Simulation summary

Crystal & Symmetry & Theory & Result & measured \\
\hline
VMgSi$_2$O$_6$ & C2/c & r²SCAN+U & shear modulus 71.5 GPa; Young's modulus 182 GPa; Poisson ratio 0.27; density 3.46 g/cm³; hydrostatic bulk modulus 131 GPa; universal anisotropy index 0.40 & - \\
ZrNiLa$_2$O$_6$ & P2$_1$/c & r²SCAN+U & shear modulus 70 GPa; Young's modulus 183 GPa & - \\
orthorhombic Mo$_3$Y$_2$O$_{12}$ & Pbcn & r2SCAN & shear modulus 16.3 GPa; Young's modulus 41.5 GPa; Poisson ratio 0.28; density 3.08 g/cm³; hydrostatic bulk modulus 27.4 GPa; universal anisotropy index 1.1 & Mo3Y2O12 (tetragonal, P-421m): density 4.79 g/cm³ \\
KBiO3 & R-3c & r2SCAN & shear modulus 61 GPa; Young's modulus 153 GPa & - \\
HfF$_4$ & C2/c & r2SCAN & shear modulus 87 GPa; Young's modulus 218 GPa & - \\
SrCa3Ag4 & P4/mmm & r2SCAN & shear modulus 15.5 GPa; Young's modulus 40.8 GPa; Poisson ratio 0.32; density 5.07 g/cm³; hydrostatic bulk modulus 37.4 GPa; universal anisotropy index 0.10 & - \\
Rh$_5$Ti$_4$Y & P4/mmm & r2SCAN & shear modulus 40.1 GPa; Young's modulus 112 GPa; Poisson ratio 0.39; density 8.35 g/cm³; hydrostatic bulk modulus 172 GPa; universal anisotropy index 2.9 & - \\
FeTiZr & Imma & r2SCAN & shear modulus 48.5 GPa; Young's modulus 127 GPa; Poisson ratio 0.31; density 6.39 g/cm³; hydrostatic bulk modulus 108 GPa; universal anisotropy index 0.59 & - \\